zinc-blende GaP (space group F-43m), Mg on Ga's site next to Zn on Ga's site by DFT-HSE06 => net spin magnetic moment ms at defect charge -1 1 Bohr magnetons, net spin magnetic moment ms at defect charge -2 0 Bohr magnetons
c-In₂O₃, (Si_In–Fᵢ) defect complex by DFT-HSE06 (remark: Si_In–F_i(0) is lower with its parts further apart; Si_In–F_i can rearrange into a lower defect) => net spin magnetic moment ms at defect charge 0 0 Bohr magnetons